{"compound": "Be3ZnSTe3", "space_group": "R3m, #160", "method": "PBEsol", "conventional cell volume (hexagonal axes, Z = 3) [Å³]": 509.8}